Ta solute in hcp Co at 800 K by r2SCAN -> ΔG_seg (bulk → GB) -0.274 eV, most negative segregation energy -0.397 eV, solute relaxation volume 6.923 Å3
silver containing dissolved lead at 550 kelvin by r2SCAN -> ΔG_seg (bulk → GB) -0.312 eV, most negative segregation energy -0.535 eV, solute relaxation volume 10.4 Å3